CaYAgTe2Se (Cmcm) | r2SCAN+rVV10 | Bader partial charge averaged over Ag sites 0.03 e | Bader partial charge averaged over Ca sites 1.52 e | Bader partial charge averaged over Y sites 1.88 e | Bader partial charge averaged over Te sites -1.13 e | Bader partial charge averaged over Se sites -1.18 e
AgCNSe (Pnnm), ε_biax = +2.4% in the (010) plane | HSE06 | theoretical energy gap 3.07 eV